Calculated properties

SiGe5C6 in P31m by WC (remark: doubtful: it includes the strain energy of another functional's geometry) => energy of mixing from GeC and SiC in the P-6m2 structure 0.137 meV/atom